We ran r2SCAN meta-GGA on CrN (I4/m, No. 87) and found that its E_hull is 384 meV per atom, its energy of cohesion is 4.62 eV atom⁻¹, its Fermi-level density of states is 0.48 per eV per atom, its bare Sommerfeld coefficient is 2.24 mJ/(mol K²) and its mass density is 4.60 g/cc. In the lab, CrN (fcc, Fm-3m) shows a density of 6.14 g/cm³. In the lab, CrN (rock-salt, Fm-3m) shows a cohesive energy of 5.15 eV per atom. We ran r2SCAN meta-GGA on Nb4GaSiC2 (P-6m2) and found that its energy of cohesion is 6.66 eV atom⁻¹, its Fermi-level density of states is 0.32 per eV per atom, its bare Sommerfeld coefficient is 6.00 mJ/(mol K²) and its mass density is 7.22 g/cc.